Simulation summary

When Ca2Ir5InSi2 in P4/mbm is calculated with r2SCAN, the ΔHf is -0.67 eV per atom. We ran r2SCAN on A15 Zr3Au in Pm-3n and found that its ΔHf is -0.38 eV per atom. We ran r2SCAN+rVV10 on monoclinic Co3AsP in P21/m and found that its ΔHf is -0.34 eV per atom. When rhombohedral TaRu4NiAl2 in R-3m is calculated with RPA@r2SCAN, the ΔHf is -0.48 eV per atom. When tetragonal MnPd7Te2 in I4/mmm is calculated with r2SCAN, the ΔHf is -0.32 eV per atom. When cubic SrCaZn2 in Fm-3m is calculated with r2SCAN, the ΔHf is -0.18 eV per atom. When orthorhombic Ba2GaSbS5 in Pnma is calculated with r2SCAN+rVV10, the ΔHf is -1.53 eV per atom. We ran r2SCAN on hexagonal HfTaPd6 in P63/mmc and found that its ΔHf is -0.65 eV per atom. Experiment gives CuInSe2 (I-42d) a formation enthalpy of -200 kJ/mol. When α-CuInSe2 is calculated with rVV10, the ΔHf is -0.40 eV per atom. When V2Mn3CoGa2 in R3m is calculated with r2SCAN (remark: doubtful), the ΔHf is -0.26 eV per atom. We ran r2SCAN on orthorhombic Hf3Ni2Rh in Cmmm and found that its ΔHf is -0.56 eV per atom. When triclinic Pd3CuAg in P-1 is calculated with r2SCAN, the ΔHf is -0.05 eV per atom. When anti-Ruddlesden–Popper Ca4Bi2O is calculated with LDA, the ΔHf is -1.71 eV per atom. When orthorhombic Cs2HgSn3Se8 in P212121 is calculated with RPBE (remark: it relaxed far from the starting structure), the ΔHf is -0.59 eV per atom. When tetragonal YbPd2Si2 in I4/mmm is calculated with r2SCAN, the ΔHf is -0.88 eV per atom. We ran HSE06 on monoclinic BaSrCu4O6 in C2/m and found that its ΔHf is -1.22 eV per atom.